## wurtzite InP (P63mc)
GFN1-xTB (tight binding) results
volume of the conventional unit cell: 106.8 Å³
number of atoms in the cell: 4

## tetragonal Hf₄Ru₃Zn (P4/mmm, No. 123)
r2SCAN results
unit cell volume: 136.5 Å³
number of atoms in the cell: 8

## orthorhombic Hf₂ZrSiO₈ (Pmm2, No. 25)
WC results
conventional cell volume (12 atoms): 126.4 Å³

## triclinic Al₉O₁₂(NO₂)F₂ (P1̄, No. 2)
r²SCAN+rVV10 results
unit-cell volume (52 atoms): 488.8 Å³
volume per atom: 9.400 Å³

## monoclinic Au₂HgSnSeTe₃ (Cm, No. 8)
HSE06 results
conventional cell volume: 508.7 Å³
number of formula units Z: 2
volume per atom: 31.79 Å³

## orthorhombic InAl₃PSb₃ (Pmm2, No. 25)
MACE-MPA-0 (machine-learned potential) results
unit cell volume: 228.0 Å³
number of formula units Z: 1

## Zn4Hg3Se3Te4 (R3m)
r2SCAN results
volume of the conventional unit cell (hexagonal axes): 1213 Å³
number of formula units Z: 3
volume per atom: 28.87 Å³

## cubic TiTaMo₂ (Fm3̄m, No. 225)
PET-MAD-S 1.6 (machine-learned potential) results
unit cell volume (Z = 4): 263.1 Å³
volume per atom: 16.45 Å³